Calculated properties

formula; symmetry; functional; remark; magnetic moment per formula unit [μB]
Ca5Ir2N6; I4/mmm; r2SCAN meta-GGA; -; 0.1
SrMnIn3; Pm-3m; PBE0-1/3; -; 0.00
KSi2P3; C2/c; r2SCAN meta-GGA; -; 0.00
LaMgTl; P63mc; GGA-PBE; -; 0.00
K4Ce3AgS8; R-3m; r2SCAN+rVV10; -; 1.00
ScTe3; Cmcm; rev-vdW-DF2; -; 0.00
O'3-sodium nickelate; -; WC+U; other calculations of this phase find no net moment; 1.0
LaHCl2; P63/mmc; rev-vdW-DF2; -; 0.00
Ir4ZnGa2Ge3; P21212; r2SCAN meta-GGA; -; 0.00
Zr2Nb3Fe; P63/mmc; GGA-PBE; -; 0.01
ZnBe2S3; P42/mnm; r2SCAN+rVV10; -; 0.00
InS; Pnma; r2SCAN meta-GGA; -; 0.00